First-principles data

[r2SCAN] Na2TlPuF6 [R3]: distance to the next valence band of its spin = 0.14 eV
[r2SCAN] calcium manganese arsenide (Ca2MnAs2) [Cmc2_1, no. 36]: distance to the next valence band of its spin = 0.01 eV
[r2SCAN] silver ruthenium oxide (AgRuO3) [R-3c, no. 167]: distance to the next valence band of its spin = 0.00 eV
[r2SCAN+rVV10] Gd2GeAt2 [R-3m, no. 166]: distance to the next valence band of its spin = 0.00 eV
[r2SCAN+rVV10] InAl4Se7 [Pmn21]: distance to the next valence band of its spin = 0.00 eV
[r2SCAN] lanthanum manganese zirconium sulfide (La2MnZrS6) [P2_1/c, no. 14]: distance to the next valence band of its spin = 0.06 eV
[r2SCAN+U] cesium beryllium molybdenum fluoride (CsBe2MoF8) [R-3, no. 148]: distance to the next valence band of its spin = 0.14 eV, distance to the valence top of the other spin = 2.01 eV
[r2SCAN+rVV10] osmium tetrachloride [Cmmm, no. 65]: distance to the next valence band of its spin = 0.05 eV
[r2SCAN+U+rVV10] C3H7CoNO7 [P2_12_12_1, no. 19]: distance to the next valence band of its spin = 0.00 eV
[r2SCAN] magnesium scandium chromium selenide (Mg2ScCr3Se8) [R-3m, no. 166]: distance to the next valence band of its spin = 0.00 eV
[r2SCAN] lanthanum gadolinium sulfide (LaGdS3) [Pnma, no. 62]: distance to the next valence band of its spin = 0.00 eV
[r2SCAN] SrYb4Si5O17 [P2_1/m, no. 11]: distance to the next valence band of its spin = 0.02 eV
[r2SCAN+U+rVV10] thallium manganese indium iodide (TlMnInI4) [P2_1/m, no. 11]: distance to the next valence band of its spin = 0.19 eV
[r2SCAN] calcium copper vanadium oxide (CaCu2V2O8) [P2_1/c, no. 14]: distance to the next valence band of its spin = 0.00 eV
[r2SCAN] copper magnesium vanadium oxide (CuMgV2O7) [P2/c, no. 13]: distance to the next valence band of its spin = 0.00 eV
[r2SCAN] strontium calcium rhodium oxide (SrCa2RhO6) [P2_1/c, no. 14]: distance to the next valence band of its spin = 0.00 eV
[r2SCAN] Rb2(O2)(OH) [Fmmm, no. 69]: distance to the next valence band of its spin = 0.44 eV
[r2SCAN+U] bismuth nickel protactinium oxide (BiNiPaO6) [P312, no. 149]: distance to the next valence band of its spin = 0.00 eV
[r2SCAN+rVV10] C20H24CoN14O4 [P-1]: distance to the next valence band of its spin = 0.10 eV, distance to the valence top of the other spin = 0.24 eV
[r2SCAN+U+rVV10] C22H34CoN2O20Zn [P-1]: distance to the next valence band of its spin = 0.17 eV, distance to the valence top of the other spin = 0.13 eV
[r2SCAN] Ca3Fe2N4 [Imm2]: distance to the next valence band of its spin = 0.00 eV
[r2SCAN+rVV10] cesium lanthanum plutonium selenide (Cs3La2PuSe6) [C2/m, no. 12]: distance to the next valence band of its spin = 0.10 eV, distance to the valence top of the other spin = 1.07 eV
[r2SCAN+U] MgCoSiO4 [Pnma]: distance to the next valence band of its spin = 0.00 eV
[r2SCAN] gadolinium platinum fluoride (GdPtF7) [P2_1/c, no. 14]: distance to the next valence band of its spin = 0.00 eV